Computed values

Within r2SCAN with HSE06 band edges, a Hg vacancy (V_Hg) in MgHgSi2P4 (I-4) (remark: further charges may be stable) is found to have a zero phonon line (electron capture at charge -1) of 1.47 eV.

Within r2SCAN+rVV10 with HSE06 band edges, a Se-on-Si antisite defect (Se_Si) in Ca2SiSe4 (Pnma) (remark: further charges may be stable) is found to have a zero phonon line (hole capture at charge -1) of 2.03 eV, a relaxation energy (hole capture at charge -1) of 0.91 eV, a mean phonon energy (hole capture at charge -1) of 16 meV, a lower bound on the Huang Rhys factor (hole capture at charge -1) of 57.7, a classical barrier to nonradiative capture (hole capture at charge -1) of 0.34 eV and an emission peak if radiative (hole capture at charge -1) of 1.12 eV.